DFT results

At the PET-OMAD-S (machine-learned potential) level, AgBGe4N4 in P-43m shows a lowest q = 0 optical phonon frequency ν_opt (minus sign if imaginary) of 51.38 cm⁻¹. At the HSE level, Mn2Cm2O7 in Fd-3m shows a largest absolute local magnetic moment on Cm (within atomic spheres) of 6.23 Bohr magnetons and a highest Mn on-site moment magnitude within atom-centered spheres of 2.83 Bohr magnetons. According to r2SCAN+rVV10, NH4VO2(SO4)·3H2O in P21 has a shear modulus μ of 22.2 GPa, a Young's modulus E of 55.6 GPa, a transverse contraction ratio of 0.25, a crystal density of 2.22 g/cm³, a B of 33.7 GPa and an A_U of 1.5. According to r2SCAN with HSE06 band edges, a Cr_{Zr} center in ferroelectric orthorhombic ZrO2 (in the growth regime where the defect forms most readily) has a formation energy ΔE_f with the Fermi level at the center of the bandgap of 0.73 eV.